DFT results

Bi2 Br9 Cs3 (space group P$\bar{3}$m1) was studied in r2SCAN+rVV10 (remark: has imaginary modes), where its most negative phonon frequency equals -11 cm-1 and its phonon cutoff frequency equals 195 cm-1.
Within DFT (r2SCAN), ordered Hf$_{0.5}$Ti$_{0.5}$O$_2$ (space group I$\bar{4}$m2) (remark: has imaginary modes) is found to have a most negative phonon frequency of -131 cm-1, a phonon cutoff frequency of 858 cm-1 and a maximum longitudinal phonon frequency at the Gamma point of 813 cm-1.
Al6 Ga2 Mn1 (space group P$\bar{6}$2m) was studied in DFT (r2SCAN) (remark: has imaginary modes), where its most negative phonon frequency equals -31 cm-1 and its phonon cutoff frequency equals 323 cm-1.
Within r2SCAN+U, Ba1 Er1 Fe4 O7 (space group C2) (remark: has imaginary modes) is found to have a most negative phonon frequency of -134 cm-1, a phonon cutoff frequency of 661 cm-1 and a maximum longitudinal phonon frequency at the Gamma point of 648 cm-1.
SrV2F12 (space group P-4m2) was studied in r2SCAN+rVV10 (remark: has imaginary modes), where its most negative phonon frequency equals -53 cm-1, its phonon cutoff frequency equals 825 cm-1 and its maximum longitudinal phonon frequency at the Gamma point equals 825 cm-1.
Within r2SCAN+U, Ba1 F6 In1 Mo1 (space group P$\bar{3}$) (remark: has imaginary modes) is found to have a most negative phonon frequency of -28 cm-1, a phonon cutoff frequency of 501 cm-1 and a maximum longitudinal phonon frequency at the Gamma point of 501 cm-1.
Within r2SCAN+rVV10, 1T-NbSe$_2$ (space group P$\bar{3}$m1) (remark: has imaginary modes) is found to have a most negative phonon frequency of -24 cm-1 and a phonon cutoff frequency of 313 cm-1.
Within r2SCAN+rVV10, Ag2 Ge1 Hg1 S2 Se2 (space group Fmm2) (remark: has imaginary modes) is found to have a most negative phonon frequency of -7 cm-1.
Ba3MoO6 (space group P21/c) was studied in DFT (r2SCAN) (remark: has imaginary modes), where its most negative phonon frequency equals -37 cm-1 and its phonon cutoff frequency equals 754 cm-1.
AgCu2F8 (space group I222) was studied in DFT (r2SCAN) (remark: has imaginary modes), where its most negative phonon frequency equals -98 cm-1, its phonon cutoff frequency equals 672 cm-1 and its maximum longitudinal phonon frequency at the Gamma point equals 665 cm-1.
Within r2SCAN+U, F1 Fe1 O4 Sr3 (space group I4/mcm) (remark: has imaginary modes) is found to have a most negative phonon frequency of -61 cm-1, a phonon cutoff frequency of 701 cm-1 and a maximum longitudinal phonon frequency at the Gamma point of 696 cm-1.
Bi1 F4 (space group I4/mmm) was studied in r2SCAN+rVV10 (remark: has imaginary modes), where its most negative phonon frequency equals -137 cm-1, its phonon cutoff frequency equals 483 cm-1 and its maximum longitudinal phonon frequency at the Gamma point equals 478 cm-1.